{"formula": "tetragonal MgZrRh2", "sg": "No. 123", "xc": "DFT-r2SCAN", "permittivity at 633 nm (ε1)": -3.3, "permittivity at 633 nm (ε2)": 17}